Simulation summary

MgHgZn6S4Se4 (Fmm2); r2SCAN; unit-cell volume: 1423 Å³; number of formula units Z: 4; volume per atom: 22.24 Å³